With DFT-HSE06, we obtain for VO in P6₃/mmc a maximum local magnetic moment of 2.10 Bohr magnetons and a magnetic polarization J of 0.00 T.

With r2SCAN+U, we obtain for Mg₃Mn₂O₅ in R3̄m a maximum local magnetic moment of 4.22 Bohr magnetons and an energy gain of the FM state over the most stable alternative spin configuration of -69 meV per magnetic atom.

With r2SCAN+rVV10, we obtain for AgCuSF₆ in P2₁ a maximum local magnetic moment of 0.73 Bohr magnetons, a magnetic polarization J of 0.00 T and an energy gain of the FM state over the most stable alternative spin configuration of -55 meV per magnetic atom.

Calculations on Ni2NbO5 in I4mm with r2SCAN+U yield a maximum local magnetic moment of 1.45 Bohr magnetons, a magnetic polarization J of 0.00 T, an absolute value of the spin polarization at EF of 0.00 % and an energy gain of the FM state over the most stable alternative spin configuration of -7 meV per magnetic atom.

Calculations on cubic Laves phase UMn₂ with DFT-r2SCAN yield a maximum local magnetic moment of 3.01 Bohr magnetons, a magnetic polarization J of 0.69 T and an absolute value of the spin polarization at EF of 57 %.

With r2SCAN+rVV10, we obtain for MnOCl in P2₁/m a maximum local magnetic moment of 3.25 Bohr magnetons and a magnetic polarization J of 0.00 T.

Calculations on Fe₄Ir₃Ga in R3̄m with DFT-r2SCAN yield a maximum local magnetic moment of 3.25 Bohr magnetons, a magnetic polarization J of 1.55 T, an absolute value of the spin polarization at EF of 56 % and an energy gain of the FM state over the most stable alternative spin configuration of 71.5 meV per magnetic atom.

With r2SCAN+U, we obtain for Gd₇Mo₇O₃₀ in R3̄ (remark: the magnetic order is undecided) a maximum local magnetic moment of 6.92 Bohr magnetons, a magnetic polarization J of 0.99 T and an energy gain of the FM state over the most stable alternative spin configuration of -5 meV per magnetic atom.

With DFT-r2SCAN, we obtain for FeIr₁₀B₃ in Fm3̄m a maximum local magnetic moment of 3.55 Bohr magnetons, a magnetic polarization J of 0.21 T, an absolute value of the spin polarization at EF of 14 % and an energy gain of the FM state over the most stable alternative spin configuration of 26.9 meV per magnetic atom.

Calculations on Sr₂Gd₂O₅ in C2/m with DFT-r2SCAN yield a maximum local magnetic moment of 6.84 Bohr magnetons, a magnetic polarization J of 0.00 T and an energy gain of the FM state over the most stable alternative spin configuration of -4 meV per magnetic atom.

Experimentally, MnF2 (rutile, P42/mnm) has an ordered moment of 5 μB (for Mn). Calculations on cotunnite-type MnF₂ with r2SCAN+U yield a maximum local magnetic moment of 4.32 Bohr magnetons, a magnetic polarization J of 0.00 T and an energy gain of the FM state over the most stable alternative spin configuration of -11 meV per magnetic atom.

Calculations on YNbO₃ in I4/mmm with DFT-r2SCAN yield a maximum local magnetic moment of 0.45 Bohr magnetons, a magnetic polarization J of 0.00 T, an absolute value of the spin polarization at EF of 100 % and an energy gain of the FM state over the most stable alternative spin configuration of -23 meV per magnetic atom.